Computed values

According to r2SCAN meta-GGA, InIrO4 (I41md) has a distance to the convex hull of 65 meV per atom, an energy of cohesion of 4.66 eV/atom, a total density of states (TDOS) at EF of 0.06 per eV per atom, a bare electronic specific heat coefficient γ of 0.78 mJ/(mol K²), a density of 8.72 g/cm^3 and a formation energy per atom including spin-orbit coupling of -1.204 eV/atom.
According to r2SCAN+rVV10, CaInSe2 (#123) has a distance to the convex hull of 67 meV per atom, an energy of cohesion of 3.99 eV/atom, a total density of states (TDOS) at EF of 0.28 per eV per atom, a bare electronic specific heat coefficient γ of 2.60 mJ/(mol K²) and a density of 5.11 g/cm^3.
At the r2SCAN meta-GGA level, V2Pd8Sn (#12) shows a distance to the convex hull of 41 meV per atom, an energy of cohesion of 4.45 eV/atom, a total density of states (TDOS) at EF of 0.74 per eV per atom, a bare electronic specific heat coefficient γ of 19.2 mJ/(mol K²), a density of 10.67 g/cm^3 and a formation energy per atom including spin-orbit coupling of -0.324 eV/atom.
At the r2SCAN meta-GGA level, Ba2Zn4InAl3 (#115) shows a distance to the convex hull of 52 meV per atom, an energy of cohesion of 2.60 eV/atom, a total density of states (TDOS) at EF of 0.43 per eV per atom, a bare electronic specific heat coefficient γ of 10.2 mJ/(mol K²) and a density of 5.23 g/cm^3.
Measurements on Zr2InC (P63/mmc) find a density of 7.1 g/cm³ (theoretical density from lattice parameters). At the r2SCAN meta-GGA level, Zr2InC MAX phase (#194) shows a distance to the convex hull of 0.0 meV per atom, an energy of cohesion of 6.18 eV/atom, a total density of states (TDOS) at EF of 0.26 per eV per atom, a bare electronic specific heat coefficient γ of 2.40 mJ/(mol K²) and a density of 6.98 g/cm^3.
According to r2SCAN meta-GGA, Sr2PdPt2 (#71) has a distance to the convex hull of 15 meV per atom, an energy of cohesion of 4.65 eV/atom, a total density of states (TDOS) at EF of 0.40 per eV per atom, a bare electronic specific heat coefficient γ of 4.70 mJ/(mol K²), a density of 9.64 g/cm^3 and a formation energy per atom including spin-orbit coupling of -0.805 eV/atom.
According to r2SCAN+rVV10, Ba4AgTlI2 (P2/m) has a distance to the convex hull of 61 meV per atom, an energy of cohesion of 3.13 eV/atom, a total density of states (TDOS) at EF of 0.54 per eV per atom, a bare electronic specific heat coefficient γ of 10.16 mJ/(mol K²), a density of 5.31 g/cm^3 and a formation energy per atom including spin-orbit coupling of -0.983 eV/atom.
According to r2SCAN meta-GGA, LaCu4Al (P-6m2) has a distance to the convex hull of 68 meV per atom, an energy of cohesion of 4.06 eV/atom, a total density of states (TDOS) at EF of 0.59 per eV per atom, a bare electronic specific heat coefficient γ of 8.34 mJ/(mol K²) and a density of 7.14 g/cm^3.
At the r2SCAN meta-GGA level, Gd2Tl (#194) shows a distance to the convex hull of 0.0 meV per atom, an energy of cohesion of 3.77 eV/atom, a total density of states (TDOS) at EF of 0.80 per eV per atom, a bare electronic specific heat coefficient γ of 5.64 mJ/(mol K²), a density of 9.89 g/cm^3 and a formation energy per atom including spin-orbit coupling of -0.433 eV/atom.
At the r2SCAN meta-GGA level, Ni3Pt (#12) shows a distance to the convex hull of 24 meV per atom, an energy of cohesion of 4.98 eV/atom, a total density of states (TDOS) at EF of 0.75 per eV per atom, a bare electronic specific heat coefficient γ of 7.04 mJ/(mol K²), a density of 12.83 g/cm^3 and a formation energy per atom including spin-orbit coupling of -0.065 eV/atom.
According to r2SCAN meta-GGA, Mg2CuSn (P21/m) has a distance to the convex hull of 114 meV per atom, an energy of cohesion of 2.74 eV/atom, a total density of states (TDOS) at EF of 0.27 per eV per atom, a bare electronic specific heat coefficient γ of 2.60 mJ/(mol K²), a density of 4.90 g/cm^3 and a formation energy per atom including spin-orbit coupling of -0.096 eV/atom.
At the r2SCAN meta-GGA level, HfAu2 (#139) shows a distance to the convex hull of 0.0 meV per atom, an energy of cohesion of 5.00 eV/atom, a total density of states (TDOS) at EF of 0.37 per eV per atom, a bare electronic specific heat coefficient γ of 2.58 mJ/(mol K²), a density of 17.27 g/cm^3 and a formation energy per atom including spin-orbit coupling of -0.631 eV/atom.
According to r2SCAN meta-GGA, HfRuPdGa (I-4m2) has a distance to the convex hull of 68 meV per atom, an energy of cohesion of 5.59 eV/atom, a total density of states (TDOS) at EF of 0.24 per eV per atom, a bare electronic specific heat coefficient γ of 2.32 mJ/(mol K²), a density of 12.14 g/cm^3 and a formation energy per atom including spin-orbit coupling of -0.693 eV/atom.
At the r2SCAN meta-GGA level, Ti8Ta (I4/mmm) shows a distance to the convex hull of 101 meV per atom, an energy of cohesion of 4.95 eV/atom, a total density of states (TDOS) at EF of 1.47 per eV per atom, a bare electronic specific heat coefficient γ of 31.23 mJ/(mol K²), a density of 5.97 g/cm^3 and a formation energy per atom including spin-orbit coupling of 0.097 eV/atom.
According to r2SCAN meta-GGA, FeNi2ZnN (#123) has a distance to the convex hull of 21 meV per atom, an energy of cohesion of 4.21 eV/atom, a total density of states (TDOS) at EF of 0.37 per eV per atom, a bare electronic specific heat coefficient γ of 4.35 mJ/(mol K²) and a density of 7.91 g/cm^3.
According to r2SCAN meta-GGA, Sr2Zn3GaSn4 (#115) has a distance to the convex hull of 22 meV per atom, an energy of cohesion of 2.77 eV/atom, a total density of states (TDOS) at EF of 0.23 per eV per atom, a bare electronic specific heat coefficient γ of 5.4 mJ/(mol K²), a density of 6.13 g/cm^3 and a formation energy per atom including spin-orbit coupling of -0.384 eV/atom.
According to r2SCAN meta-GGA, PtGeO4 (#65) has a distance to the convex hull of 41 meV per atom, an energy of cohesion of 4.67 eV/atom, a total density of states (TDOS) at EF of 0.012 per eV per atom, a bare electronic specific heat coefficient γ of 0.18 mJ/(mol K²), a density of 9.07 g/cm^3 and a formation energy per atom including spin-orbit coupling of -1.198 eV/atom.
At the r2SCAN meta-GGA level, Sr2CaPd2 (#127) shows a distance to the convex hull of 39 meV per atom, an energy of cohesion of 3.30 eV/atom, a total density of states (TDOS) at EF of 0.25 per eV per atom, a bare electronic specific heat coefficient γ of 2.90 mJ/(mol K²) and a density of 4.99 g/cm^3.
According to r2SCAN meta-GGA, Hf2Mn4Al3C3 (#15) has a distance to the convex hull of 104 meV per atom, an energy of cohesion of 5.37 eV/atom, a total density of states (TDOS) at EF of 0.39 per eV per atom, a bare electronic specific heat coefficient γ of 11.2 mJ/(mol K²), a density of 7.70 g/cm^3 and a formation energy per atom including spin-orbit coupling of -0.433 eV/atom.
At the r2SCAN meta-GGA level, Ba2AgAl3Sn4 (P-4m2) shows a distance to the convex hull of 41 meV per atom, an energy of cohesion of 3.46 eV/atom, a total density of states (TDOS) at EF of 0.31 per eV per atom, a bare electronic specific heat coefficient γ of 7.2 mJ/(mol K²), a density of 5.73 g/cm^3 and a formation energy per atom including spin-orbit coupling of -0.386 eV/atom.
At the r2SCAN meta-GGA level, Ca5Au10Cd2 (#64) shows a distance to the convex hull of 0.0 meV per atom, an energy of cohesion of 3.46 eV/atom, a total density of states (TDOS) at EF of 0.23 per eV per atom, a bare electronic specific heat coefficient γ of 9.4 mJ/(mol K²), a density of 10.97 g/cm^3 and a formation energy per atom including spin-orbit coupling of -0.702 eV/atom.
According to r2SCAN meta-GGA, Sr2CaGa (#123) has a distance to the convex hull of 66 meV per atom, an energy of cohesion of 2.34 eV/atom, a total density of states (TDOS) at EF of 0.76 per eV per atom, a bare electronic specific heat coefficient γ of 7.16 mJ/(mol K²) and a density of 3.05 g/cm^3.
According to r2SCAN+rVV10, La6SeBr8 (#148) has a distance to the convex hull of 53 meV per atom, an energy of cohesion of 4.59 eV/atom, a total density of states (TDOS) at EF of 0.54 per eV per atom, a bare electronic specific heat coefficient γ of 19.1 mJ/(mol K²) and a density of 5.44 g/cm^3.
According to r2SCAN meta-GGA, Ni2Pd (#71) has a distance to the convex hull of 55 meV per atom, an energy of cohesion of 4.42 eV/atom, a total density of states (TDOS) at EF of 1.31 per eV per atom, a bare electronic specific heat coefficient γ of 9.30 mJ/(mol K²) and a density of 10.2 g/cm^3.
According to r2SCAN meta-GGA, Rh3PtZn4 (#166) has a distance to the convex hull of 0.0 meV per atom, an energy of cohesion of 4.00 eV/atom, a total density of states (TDOS) at EF of 0.37 per eV per atom, a bare electronic specific heat coefficient γ of 7.04 mJ/(mol K²), a density of 11.8 g/cm^3 and a formation energy per atom including spin-orbit coupling of -0.504 eV/atom.
According to r2SCAN meta-GGA, Sc8Si3Te4S (#166) has a distance to the convex hull of 18 meV per atom, an energy of cohesion of 4.90 eV/atom, a total density of states (TDOS) at EF of 0.33 per eV per atom, a bare electronic specific heat coefficient γ of 12.5 mJ/(mol K²), a density of 4.51 g/cm^3 and a formation energy per atom including spin-orbit coupling of -1.255 eV/atom.
According to r2SCAN meta-GGA, SrNi3Zn6 (#160) has a distance to the convex hull of 112 meV per atom, an energy of cohesion of 2.61 eV/atom, a total density of states (TDOS) at EF of 0.33 per eV per atom, a bare electronic specific heat coefficient γ of 7.9 mJ/(mol K²) and a density of 7.13 g/cm^3.
According to r2SCAN+rVV10, GaGePo (#166) has a distance to the convex hull of 14 meV per atom, an energy of cohesion of 3.33 eV/atom, a total density of states (TDOS) at EF of 0.002 per eV per atom, a bare electronic specific heat coefficient γ of 0.018 mJ/(mol K²), a density of 6.68 g/cm^3 and a formation energy per atom including spin-orbit coupling of -0.096 eV/atom.
According to r2SCAN+rVV10, CaRhSb2 (#160) has a distance to the convex hull of 116 meV per atom, an energy of cohesion of 4.12 eV/atom, a total density of states (TDOS) at EF of 0.39 per eV per atom, a bare electronic specific heat coefficient γ of 3.68 mJ/(mol K²), a density of 6.59 g/cm^3 and a formation energy per atom including spin-orbit coupling of -0.711 eV/atom.
According to r2SCAN+rVV10, Ta4Ni3Te16 (#12) has a distance to the convex hull of 17 meV per atom, an energy of cohesion of 4.16 eV/atom, a total density of states (TDOS) at EF of 0.22 per eV per atom, a bare electronic specific heat coefficient γ of 12.0 mJ/(mol K²), a density of 8.00 g/cm^3 and a formation energy per atom including spin-orbit coupling of -0.326 eV/atom.
At the r2SCAN meta-GGA level, Ba3Sr (#123) shows a distance to the convex hull of 0.0 meV per atom, an energy of cohesion of 2.00 eV/atom, a total density of states (TDOS) at EF of 0.69 per eV per atom, a bare electronic specific heat coefficient γ of 6.56 mJ/(mol K²) and a density of 3.19 g/cm^3.
At the r2SCAN meta-GGA level, LaMgIrO6 (#149) shows a distance to the convex hull of 76 meV per atom, an energy of cohesion of 5.31 eV/atom, a total density of states (TDOS) at EF of 0.42 per eV per atom, a bare electronic specific heat coefficient γ of 9.00 mJ/(mol K²), a density of 6.22 g/cm^3 and a formation energy per atom including spin-orbit coupling of -2.009 eV/atom.